Calculated properties

We ran PBEsol on Hf2TiC3 (P-3m1) and found that its volume of the conventional unit cell (Z = 1) is 68.79 Å³.

When Ruddlesden–Popper SrPr2Al2O7 is calculated with r2SCAN+rVV10, the volume of the unit cell (Z = 2) is 282.0 Å³.

We ran LDA on ErPtCu4 (F-43m) and found that its cell volume V is 323.7 Å³ and its number of atoms in the cell is 24.

When Mg(OH)Cl (R3m) is calculated with rev-vdW-DF2, the unit cell volume (hexagonal axes) is 154.1 Å³ and the number of atoms in the cell is 12.

We ran r2SCAN+rVV10 on Ag2LaAlS4 (I-42m) and found that its conventional cell volume is 339.4 Å³, its number of atoms in the cell is 16 and its volume per atom is 21.21 Å³.

We ran r2SCAN on Y3CSb (P4/mbm) and found that its conventional cell volume is 231.5 Å³ and its number of formula units Z is 2.

We ran SevenNet-l3i5 (machine-learned potential) on MnCoNi6 (Pmm2) and found that its volume of the unit cell is 87.63 Å³ and its number of atoms in the cell is 8.

We ran PET-MAD-S 1.6 (machine-learned potential) on ordered BaSn0.75Ge2.25 (Cm) and found that its unit cell volume is 856.5 Å³, its number of atoms in the cell is 32 and its volume per atom is 26.76 Å³.

When PdTiF6 (R-3) is calculated with r2SCAN, the cell volume V (hexagonal axes, 24 atoms) is 324.5 Å³.

When GdCoSn2 (Cmmm) is calculated with PBEsol, the unit-cell volume (16 atoms) is 344.3 Å³.

We ran HSE06 on Cs2ZnSiS4 (C2) and found that its cell volume V (Z = 2) is 506.7 Å³.

When Nb4Re (I4/m) is calculated with r2SCAN, the unit cell volume (Z = 2) is 172.3 Å³ and the volume per atom is 17.23 Å³.